ReRuOs in Ama2; DFT-LDA; TD-DFT reflectivity R at λ = 58.4 nm: 41.5 %; TD-DFT reflectivity R at λ = 30.4 nm: 0.64 %; TDDFT absorption depth at 58.4 nm: 3.7 nm; TDDFT absorption depth at 30.4 nm: 24.6 nm